Simulation summary

tetragonal Sr₂PdCuN (#123)
functional: GGA-PBEsol
lowest optical-branch frequency at the BZ center (negative for an imaginary mode): 46.86 cm-1

Cr3Ni (Cmmm)
functional: SevenNet-0 (machine-learned potential)
remark: doubtful: it relaxed to a cell whose proportions differ from the given one's by over 8%
lowest optical-branch frequency at the BZ center (negative for an imaginary mode): 71.12 cm-1

cubic Cs₂NaInH₆ (#225), at 4.5 GPa
functional: r²SCAN
lowest optical-branch frequency at the BZ center (negative for an imaginary mode): 90.99 cm-1
mean electronic dielectric constant ε∞: 3.870
mean long-wavelength refractive index: 1.967
optical anisotropy Δn (ne − no): 0.000

monoclinic MgCu₂Sn₂ (#12)
functional: MACE-MPA-0 (machine-learned potential)
lowest optical-branch frequency at the BZ center (negative for an imaginary mode): 69.33 cm-1

tetragonal ZrAgAu (#107), on the lattice of TiAgAu
functional: HSE
lowest optical-branch frequency at the BZ center (negative for an imaginary mode): 141.9 cm-1

monoclinic Na₂Cu₂TiTe₄ (#12)
functional: MACE-MPA-0 (machine-learned potential)
lowest optical-branch frequency at the BZ center (negative for an imaginary mode): 31.45 cm-1

Hf3Se (Cmcm)
functional: r²SCAN
lowest optical-branch frequency at the BZ center (negative for an imaginary mode): 70.14 cm-1

tetragonal Ni₂AuAl (#123), on the lattice of Ni2AuGa
functional: r²SCAN
lowest optical-branch frequency at the BZ center (negative for an imaginary mode): 115.5 cm-1

orthorhombic ReRh₂ (#63)
functional: SevenNet-0 (machine-learned potential)
lowest optical-branch frequency at the BZ center (negative for an imaginary mode): 34.26 cm-1

trigonal Nb₃ZrBi₂P₂ (#156)
functional: PET-OMat-S (machine-learned potential)
lowest optical-branch frequency at the BZ center (negative for an imaginary mode): 66.09 cm-1

rhombohedral VPbO₂ (#166)
functional: r²SCAN
remark: doubtful: the cells may be in different spin or electronic states, so their differences needn't come from the stated change
lowest optical-branch frequency at the BZ center (negative for an imaginary mode): 31.08 cm-1

trigonal NbMoS₃Se (#156), -1.5% uniaxial strain along [11-20]
functional: r²SCAN+D3(BJ)
lowest optical-branch frequency at the BZ center (negative for an imaginary mode): 26.26 cm-1